Computed values

formula; symmetry; method; result
Ti3Mg6C2O7; P-3m1, #164; r²SCAN; unit cell volume (Z = 1) 172.8 Å³
Na3FeBO7P; P2_1/m, #11; r2SCAN+U; unit cell volume (Z = 2) 302.6 Å³
InNi2O4; Fd-3m, #227; r²SCAN; "unit cell volume (56 atoms) 612.1 Å³; volume per atom 10.93 Å³"
SnNa2Cl4; Cmmm, #65; SCAN+rVV10; "unit cell volume 355.0 Å³; number of formula units Z 2"